{"compound": "UPdSn", "space_group": "P63/mmc", "system": "neutral Sn vacancy, 36-atom cell, from the pure elements", "method": "r2SCAN", "E_f [eV]": 2.00}
{"compound": "GdSr2O4", "space_group": "Pbam", "method": "r2SCAN", "calculated band gap [eV]": 0.00}
{"compound": "CuNi4La", "space_group": "Cmmm", "method": "r2SCAN", "absorptive part of the interband relative permittivity at 0.5 eV": 53, "absorptive part of the interband relative permittivity at 0.75 eV": 53, "absorptive part of the interband relative permittivity at 1 eV": 42, "absorptive part of the interband relative permittivity at 1.25 eV": 37, "absorptive part of the interband relative permittivity at 1.5 eV": 33, "absorptive part of the interband relative permittivity at 2 eV": 24}
{"compound": "Mn2Ca3O6", "space_group": "I4/mmm", "method": "r2SCAN+U", "remark": "has imaginary modes", "lowest phonon frequency ω_min (imaginary shown as negative) [cm^-1]": -67, "max. phonon frequency [cm^-1]": 826, "maximum ω_LO(Γ) [cm^-1]": 788}
{"compound": "Rb2MnVS4", "space_group": "Fddd", "method": "r2SCAN+rVV10", "sulfur electric field gradient (V_zz) [×10²¹ V/m²]": 0.87, "electric field gradient asymmetry η at the sulfur nucleus": 0.14, "magnitude of e²qQ/h at the S site [MHz]": 1.46, "highest nuclear quadrupole resonance frequency of sulfur [MHz]": 0.732}
{"compound": "crystalline PtW/a-ZrO2 interface, interfacial oxygen 2 nm⁻²", "method": "r2SCAN with HSE06 band edges", "remark": "a learned potential made the glass; doubtful", "p-type Schottky barrier [eV]": 3.258}
{"compound": "ScY2Mg3", "space_group": "P4/mmm", "method": "PBEsol", "formation energy [eV per atom]": -0.07}
{"compound": "Ir4Mg3Si", "space_group": "I4/mmm", "method": "r2SCAN", "silicon electric field gradient (V_zz) [×10²¹ V/m²]": 0.17, "electric field gradient asymmetry η at the silicon nucleus": 0.00}
{"compound": "Al5C3N", "space_group": "P63mc", "system": "Si on Al's site, site 2b at 1/3 2/3 0.08, in the growth that favours it most", "method": "r2SCAN with HSE06 band edges", "remark": "further charges may be stable", "E_f(q = +1, E_F = E_VBM) [eV]": -1.32}
{"compound": "GaBiTa2O8", "space_group": "Cm", "method": "PBEsol", "formation energy [eV per atom]": -2.39}
{"compound": "SrCa(O2)2", "space_group": "C2", "method": "r2SCAN", "remark": "signs depend on the cell's orientation", "piezo constant e34 [C m⁻²]": -0.01, "piezo constant e36 [C m⁻²]": -0.03}
{"compound": "Sn3TiO8", "space_group": "Immm", "system": "antimony incorporated on the tin sublattice, on the 2b lattice site at 0, 0.5, 0.5", "method": "r2SCAN with HSE06 band edges", "unpaired electron count at charge +1": 0.00, "unpaired electron count at charge 0": 1}
{"compound": "a-HfO0.88N0.75", "method": "r2SCAN+rVV10", "remark": "a learned potential made the glass", "amorphous limit of thermal conductivity (Cahill–Pohl) at room temperature [W/m·K]": 0.87, "Cahill-Pohl minimum thermal conductivity at high temperature [W/m·K]": 0.96, "longitudinal sound speed c_L [km/s]": 4.65, "transverse acoustic velocity [km/s]": 2.47}
{"compound": "Lu3BC3", "space_group": "Cmcm", "method": "r2SCAN", "resistivity–mean free path product along the worst axis [×10⁻¹⁶ Ω m²]": 55.1}
{"compound": "Au2Y6C", "space_group": "P21/c", "method": "r2SCAN", "interstitial electron count per f.u.": 0.56}
{"compound": "Ga4CuRh3", "space_group": "I4/mmm", "method": "r2SCAN", "C_abs/V of a small sphere in water (400–700 nm) [μm²/μm³]": 17, "C_abs/V of a small sphere in water (700–1350 nm) [μm²/μm³]": 5.4}